Computed values

| compound | symmetry | theory | undoped conductivity over relaxation time (900 K) [×10¹⁸ per Ω m s] |
|---|---|---|---|
| Sr2Ca2P2O | I4/mmm, no. 139 | r2SCAN + spin-orbit coupling | 0.00083 |